Task: estimate the r²SCAN result for Ba2MgRhSn2 (space group P4/nmm).
Answer: total magnetic moment 0.00 μB per formula unit

Q: What does GGA-PBEsol give for Li2BaPbF6 (space group R3)?
A: The total magnetic moment is 0.00 μB per formula unit.

Q: What does r²SCAN give for FeNiSi2 (space group P2_1)?
A: The total magnetic moment is 0.00 μB per formula unit.

Q: What does PBEsol+SOC give for USeTe (space group Pnma) (remark: another spin order may be lower)?
A: The total magnetic moment is 1.62 μB per formula unit.

Task: estimate the GGA-PBE result for CrCl3 (space group R-3c).
Answer: total magnetic moment 3.0 μB per formula unit

Q: What does r²SCAN give for tetragonal LaNbO4?
A: The total magnetic moment is 0.00 μB per formula unit.

Q: What does GGA-PBEsol give for Fe2NiRhGe8 (space group Immm) (remark: another spin order may be lower)?
A: The total magnetic moment is 1.41 μB per formula unit.

Q: What does r²SCAN give for garnet-type Sr3Sc2Ge3O12?
A: The total magnetic moment is 0.00 μB per formula unit.

Task: estimate the GGA-PBEsol result for TiNbMn4 (space group F-43m) (remark: another spin order may be lower).
Answer: total magnetic moment 2.09 μB per formula unit

Task: estimate the r²SCAN result for Zr2MnIr4Si3 (space group P-4m2).
Answer: total magnetic moment 0.00 μB per formula unit

Task: estimate the B3LYP result for Sr2Co2O5 (space group Ima2) (remark: in its own antiferromagnetic order).
Answer: total magnetic moment 0.00 μB per formula unit

Task: estimate the r²SCAN result for Ru4Zn2Si3 (space group R-3m).
Answer: total magnetic moment 0.00 μB per formula unit